Calculated properties

## Ba3TiMoO8 [R3m]
r2SCAN meta-GGA results
remark: has imaginary modes
most negative vibrational frequency of the lattice: -90 1/cm
ω_max: 941 1/cm
zone-center wavenumber νLO of the highest longitudinal mode: 941 1/cm

## PbZr3O7 [P21/m]
r2SCAN meta-GGA results
remark: has imaginary modes
most negative vibrational frequency of the lattice: -39 1/cm
ω_max: 887 1/cm
zone-center wavenumber νLO of the highest longitudinal mode: 867 1/cm

## Ba3SrTa2O9 [P-3m1]
r2SCAN meta-GGA results
remark: has imaginary modes
most negative vibrational frequency of the lattice: -106 1/cm
ω_max: 851 1/cm
zone-center wavenumber νLO of the highest longitudinal mode: 843 1/cm

## Ag2ZrF6 [P42/mnm]
r2SCAN meta-GGA results
remark: has imaginary modes
most negative vibrational frequency of the lattice: -26 1/cm
ω_max: 577 1/cm

## Ca4InO5 [I4/m]
r2SCAN meta-GGA results
remark: has imaginary modes
most negative vibrational frequency of the lattice: -417 1/cm

## TiSb(PO4)3 [R3c]
r2SCAN meta-GGA results
remark: has imaginary modes
most negative vibrational frequency of the lattice: -76 1/cm
ω_max: 1284 1/cm

## BiCu2F8 [I422]
r2SCAN meta-GGA results
remark: has imaginary modes
most negative vibrational frequency of the lattice: -152 1/cm

## TaO(PO4) [Pnma]
r2SCAN meta-GGA results
remark: has imaginary modes
most negative vibrational frequency of the lattice: -52 1/cm
ω_max: 1254 1/cm
zone-center wavenumber νLO of the highest longitudinal mode: 1251 1/cm

## BaDyFe2O5 [Pmma]
r2SCAN+U results
remark: has imaginary modes
most negative vibrational frequency of the lattice: -55 1/cm
ω_max: 683 1/cm
zone-center wavenumber νLO of the highest longitudinal mode: 663 1/cm